Computed values

With r2SCAN+rVV10, we obtain for ordered BaTe0.5Se1.5 (Immm, No. 71) a mean Bader charge on barium atoms of 1.47 e, a mean Bader charge on tellurium atoms of 0.29 e and a mean Bader charge on selenium atoms of -1.08 e. Calculations on γ2-Cr5Al8 with DFT (r2SCAN) yield an interband imaginary permittivity ε″ at 0.5 eV of 69, an interband imaginary permittivity ε″ at 0.75 eV of 59, an interband imaginary permittivity ε″ at 1 eV of 48, an interband imaginary permittivity ε″ at 1.25 eV of 39, an interband imaginary permittivity ε″ at 1.5 eV of 29 and an interband imaginary permittivity ε″ at 2 eV of 25. Calculations on lithium actinium chromium hydride (LiAcCrH6) (P-6m2, No. 187) with r2SCAN + SOC yield an anisotropy constant K of 1.62 MJ/m³, a magnetic anisotropy ΔE of 0.92 meV per magnetic atom, an anisotropy field of 12 T, a κ (magnetic hardness) of 4.05, an upper bound on (BH)_max of 25 kJ/m³ and a net spin magnetization of 0.35 T. Calculations on AgSn (P63/mmc) with DFT (r2SCAN) yield an interband imaginary permittivity ε″ at 3 eV of 4.7 and an interband imaginary permittivity ε″ at 5 eV of 2.6. With r2SCAN+rVV10, we obtain for ThOS(001) [P4/nmm] with a Pt(100) [Fm-3m] overlayer (remark: this method failed a lab check: work of separation) an interfacial work of separation of 2.36 J m⁻². Calculations on Cd2Si2PSb2As (C2, No. 5) with r2SCAN+SOC yield a calculated VBM–CBM gap of 0.5 eV. With r2SCAN with HSE06 band edges, we obtain for Si replacing B in Ba2MgB6O12 (R-3, No. 148) a transition level (+1/−1) above E_v of 4.34 eV and a transition level (+1/−1) below E_c of 2.85 eV. Calculations on rubidium mercury fluoride (Rb2HgF4) (I4/mmm, No. 139) with DFT (r2SCAN) yield a mean atomic volume of 21 Å³ per atom. With DFT (r2SCAN), we obtain for lanthanum nickel telluride (La5Ni2Te) (I4/mcm, No. 140) a mean Bader charge on lanthanum atoms of 0.97 e, a mean Bader charge on nickel atoms of -1.66 e and a mean Bader charge on tellurium atoms of -1.51 e. With r2SCAN+U and HSE06, we obtain for Co2(SO4)3 (R-3c, No. 167) (remark: has imaginary modes) an electronic part of the relative permittivity (ε_el) of 3.84, an optical refractive index of 1.96, an optical anisotropy Δn of 0.108, a R (below E_g) of 0.105, an electronic part of the polarisability (α_el) of 25.3 Å³ per formula unit and a frequency of the highest polar LO mode of 1293 1/cm. With PET-OMat-S (machine-learned potential), we obtain for lanthanum aluminum silicide (La2AlSi2) (Immm, No. 71) a lowest optical-branch frequency at the BZ center (negative for an imaginary mode) of 69.91 1/cm. Calculations on GeSb2Te4(0001) [R-3m] with a ScPt3(111) [Pm-3m] overlayer with r2SCAN+rVV10 yield a shortest nearest-neighbor distance across the interface of 2.59 Å and an interfacial dipole of 0.540 eV.